Computed values

[r2SCAN+rVV10] tetragonal SrS2 (112)/chalcopyrite CuAlTe2 (110) interface: work of separation = 0.97 J/m², shortest distance across = 2.40 Å, interface dipole = -1.76 eV
[r2SCAN+rVV10] cubic TmAu (111)/rhombohedral Bi2GeTe4 (0001) interface (remark: this method failed a lab check: work of separation): work of separation = 2.10 J/m²
[r2SCAN+rVV10] cubic CaSe (100)/rhombohedral GaBO3 (10-11) interface: work of separation = 0.720 J/m², shortest distance across = 2.11 Å, interface dipole = -0.669 eV
[r2SCAN+rVV10] Fm-3m KI(110) on F-43m GaAs(110): work of separation = 0.264 J/m², shortest distance across = 2.91 Å, interface dipole = -1.43 eV
[r2SCAN+rVV10] P4/mmm K2PtCl4(111) on R-3m La2GeI2(0001): work of separation = 0.135 J/m², shortest distance across = 3.38 Å, interface dipole = 0.156 eV
[r2SCAN+rVV10] Fm-3m Al(100) on Pnma YF3(010) (remark: this method failed a lab check: work of separation): work of separation = 0.223 J/m²
[r2SCAN+rVV10] B2 TiRe (100)/h-YInO3 (10-10) interface (remark: this method failed a lab check: work of separation): work of separation = 2.57 J/m²
[r2SCAN+rVV10] P63/mmc Ta2GaC(0001) on Fm-3m MgS(100) (remark: this method failed a lab check: work of separation): work of separation = 1.61 J/m²
[r2SCAN+rVV10] C2/c SnNb2O6(100) on P42/mnm SnO2(101): work of separation = 0.910 J/m², shortest distance across = 2.15 Å, interface dipole = -0.0662 eV
[r2SCAN+rVV10] Ti (0001)/Ti5Si3 (10−10) interface: work of separation = 4.27 J/m², work of adhesion (at most twice the metal's surface energy) = 4.27 J/m², contact angle = 39 degrees, spacing = 2.02 Å
[r2SCAN+rVV10] monoclinic Nb2O5 (100)/hexagonal BaAgSb (0001) interface, lattice match 2: work of separation = 0.784 J/m², shortest distance across = 2.68 Å, interface dipole = 3.22 eV
[r2SCAN+rVV10] rhombohedral AlF3 (01-12)/cubic ZrO2 (110) interface: work of separation = 0.55 J/m², shortest distance across = 2.23 Å, interface dipole = -0.57 eV